Simulation summary

Co₂Mn₃F₁₀ (C2); r²SCAN+U; density: 4.22 g/cm³; energy above competing phases: 19 meV/atom
LaBC₂N₂ (C2/m); r2SCAN; density: 3.73 g/cm³; energy above competing phases: 709 meV/atom; cohesive energy: 6.15 eV/atom